Simulation summary

DFT (r2SCAN) gives tetragonal Sc2CuAu3 [P4mm] a DOS at EF of 0.32 per eV per atom.